First-principles data

When Ca(BF₄)F (space group C2/c, No. 15) is calculated with r²SCAN + spin-orbit coupling, the spin splitting of the valence band is 0.00 meV, the valence-band spin-splitting strength αv is 0.00 eV Å, the conduction-electron spin splitting is 0.00 meV and the spin-splitting coefficient α for conduction electrons is 0.00 eV Å.